Calculated properties

With r²SCAN+rVV10, we obtain for Ge2As2Te5 [P-3m1] a valence-band separation E<sub>v1</sub> − E<sub>v2</sub> of 0.23 eV.

Calculations on Ba2NbO3N [Immm] with r2SCAN yield a valence-band separation E<sub>v1</sub> − E<sub>v2</sub> of 0.81 eV.

Calculations on Ca<sub>3</sub>N<sub>5</sub>Y<sub>3</sub> [P-1] with r2SCAN yield a valence-band separation E<sub>v1</sub> − E<sub>v2</sub> of 0.00 eV.

Calculations on cubic lead hafnate [Pm-3m] with r2SCAN yield a valence-band separation E<sub>v1</sub> − E<sub>v2</sub> of 0.00 eV.

Calculations on Cs2RbLaF6 [P21/c] with r2SCAN yield a valence-band separation E<sub>v1</sub> − E<sub>v2</sub> of 0.00 eV.

Calculations on Au<sub>2</sub>O<sub>11</sub>Se<sub>4</sub> [C2/c] with r2SCAN yield a valence-band separation E<sub>v1</sub> − E<sub>v2</sub> of 0.00 eV.

Calculations on C<sub>13</sub>H<sub>19</sub>NO<sub>3</sub> [P-1] with r²SCAN+rVV10 yield a valence-band separation E<sub>v1</sub> − E<sub>v2</sub> of 0.02 eV.

Calculations on Cs2LiIn3F12 [R-3m] with r2SCAN yield a valence-band separation E<sub>v1</sub> − E<sub>v2</sub> of 0.00 eV.

With r²SCAN+rVV10, we obtain for RbNa2PS4 [P-421c] a valence-band separation E<sub>v1</sub> − E<sub>v2</sub> of 0.09 eV.

With r2SCAN, we obtain for Ca<sub>2</sub>GaO<sub>4</sub>Rb [Cmcm] a valence-band separation E<sub>v1</sub> − E<sub>v2</sub> of 0.00 eV.

Calculations on Bi<sub>2</sub>F<sub>8</sub>Pb [C2/m] with r2SCAN yield a valence-band separation E<sub>v1</sub> − E<sub>v2</sub> of 0.23 eV.

Calculations on Al<sub>2</sub>CdGeO<sub>6</sub> [C2/c] with r2SCAN yield a valence-band separation E<sub>v1</sub> − E<sub>v2</sub> of 0.00 eV.

Calculations on KP<sub>2</sub>ScSe<sub>7</sub> [C2] with r²SCAN+rVV10 yield a valence-band separation E<sub>v1</sub> − E<sub>v2</sub> of 0.05 eV.

With r2SCAN, we obtain for NaLuGeO4 [Pnma] a valence-band separation E<sub>v1</sub> − E<sub>v2</sub> of 0.00 eV.

Calculations on SSe<sub>2</sub>Y<sub>2</sub> [C2/m] with r²SCAN+rVV10 yield a valence-band separation E<sub>v1</sub> − E<sub>v2</sub> of 0.01 eV.

Calculations on Li3BaTcN3 [R-3] with r2SCAN yield a valence-band separation E<sub>v1</sub> − E<sub>v2</sub> of 0.05 eV.

Calculations on Li<sub>2</sub>O<sub>40</sub>P<sub>12</sub>Pb<sub>9</sub> [P-1] with r2SCAN yield a valence-band separation E<sub>v1</sub> − E<sub>v2</sub> of 0.00 eV.

Calculations on Fr2KH3 [Immm] with r²SCAN+rVV10 yield a valence-band separation E<sub>v1</sub> − E<sub>v2</sub> of 0.23 eV.

With r²SCAN+rVV10, we obtain for Cl<sub>5</sub>NaRbSc [C2/c] a valence-band separation E<sub>v1</sub> − E<sub>v2</sub> of 0.01 eV.

With r2SCAN, we obtain for lithium peroxide (Li<sub>2</sub>O<sub>2</sub>) [P-6m2] a valence-band separation E<sub>v1</sub> − E<sub>v2</sub> of 0.00 eV.

Calculations on CsTlSeO4 [I-4] with r²SCAN+rVV10 yield a valence-band separation E<sub>v1</sub> − E<sub>v2</sub> of 0.61 eV.

With r2SCAN, we obtain for F<sub>6</sub>HgLi<sub>2</sub>Zn [R3] a valence-band separation E<sub>v1</sub> − E<sub>v2</sub> of 0.00 eV.

Calculations on Na3LiCe2O6 [C2/m] with r2SCAN yield a valence-band separation E<sub>v1</sub> − E<sub>v2</sub> of 0.04 eV.